Simulation summary

According to PET-OMat-S (machine-learned potential), RuSi2 (space group #225) has a cell volume (12 atoms) of 183.1 Å³.

According to DFT (PBEsol), MgAg (space group #156) has a cell volume (Z = 6) of 220.9 Å³.

According to DFT (LDA), IrCu (space group #141) has a cell volume (8 atoms) of 101.1 Å³.

According to DFT (r2SCAN), Mo2CoPt8 (space group #12) has a cell volume (Z = 2) of 329.6 Å³.

According to MACE-MPA-0 (machine-learned potential), Al3SiCP2N (space group #1) has a cell volume of 239.8 Å³ and a number of formula units Z of 2.

At the PET-OMAD-S (machine-learned potential) level, RbAuSe (space group Cmcm) shows a cell volume (12 atoms) of 382.5 Å³.

At the DFT (r2SCAN) level, MnTe8S6O29(SO3) (space group #1) shows a cell volume (48 atoms) of 736.8 Å³ and a volume per atom of 15.35 Å³.

At the DFT (PBE) level, lanthanum silver oxysulfide (space group #129) shows a cell volume (Z = 2) of 152.2 Å³.

At the DFT (r2SCAN) level, RePd5 (space group #65) shows a cell volume of 176.9 Å³ and a number of formula units Z of 2.

According to hybrid DFT (HSE06), TaRh (space group #123) has a cell volume (2 atoms) of 31.00 Å³.

According to DFT (PBEsol), shandite Ni3Sn2S2 has a cell volume (hexagonal axes, 21 atoms) of 331.9 Å³ and a volume per atom of 15.81 Å³.

At the PET-MAD-S 1.6 (machine-learned potential) level, InHfN2F (space group #187) shows a cell volume (5 atoms) of 69.64 Å³.